Simulation summary

Compound; Space group; Method; Result
monoclinic Sc₃In₂N₅; C2/m; PET-OMat-S+D3(BJ) (machine-learned potential); "cell volume 236.2 Å³; number of formula units Z 2; volume per atom 11.81 Å³"
CuH8C10O4F6; P-1; r²SCAN+rVV10; "unit-cell volume 288.0 Å³; number of atoms in the cell 29; volume per atom 9.930 Å³"